V3B4 (Immm); r2SCAN; second-order elastic constant C11 669 GPa; second-order elastic constant C12 144 GPa; second-order elastic constant C13 99.3 GPa; second-order elastic constant C22 518 GPa; second-order elastic constant C23 145 GPa; second-order elastic constant C33 679 GPa
Cs2SrCl4 (Pbam, No. 55); r2SCAN+rVV10; Cs-site V_zz -7.17 ×10²¹ V/m²; EFG asymmetry parameter η at the Cs site 0.33; magnitude of the Cs quadrupole coupling constant 0.595 MHz; max. NQR freq. (Cs) 0.126 MHz; Sr-site V_zz 4.81 ×10²¹ V/m²; EFG asymmetry parameter η at the Sr site 0.70